Simulation summary

trigonal calcium aluminum carbide CaAl2C2 in P-3m1 / DFT (r2SCAN) / lowest optical phonon at the zone centre (negative if imaginary): 202.1 cm⁻¹ / mean linear thermal expansion coefficient at 300 K: 7.260 10⁻⁶/K / thermal expansion coefficient across the c axis at 300 K: 5.333 10⁻⁶/K / thermal expansion coefficient along the c axis at 300 K: 11.11 10⁻⁶/K / mean Grüneisen parameter at 300 K: 1.254 / heat capacity at constant pressure at 300 K: 90.30 J/(mol K)
trigonal Pa2AsN2 in P-3m1 / DFT (r2SCAN) / energy above hull: 0.0 meV/atom / cohesive energy: 6.89 eV/atom / states at Fermi level: 0.36 per eV per atom / unenhanced Sommerfeld coefficient: 4.25 mJ/(mol K²) / density: 10.49 g/cm³ / formation energy with spin-orbit coupling: -1.875 eV/atom
Hg2SnSiP4 in I-4 / DFT (r2SCAN) / isochoric heat capacity (50 K): 60.8 J/(mol K) / isochoric heat capacity (100 K): 102.4 J/(mol K) / isochoric heat capacity (200 K): 156.0 J/(mol K) / isochoric heat capacity (298 K): 176.8 J/(mol K) / isochoric heat capacity (600 K): 193.6 J/(mol K) / isochoric heat capacity (1000 K): 197.6 J/(mol K)
Ba2Mg3In5 in Ibam / DFT (r2SCAN) / energy above hull: 35 meV/atom / cohesive energy: 2.55 eV/atom / states at Fermi level: 0.37 per eV per atom / unenhanced Sommerfeld coefficient: 8.7 mJ/(mol K²) / density: 5.16 g/cm³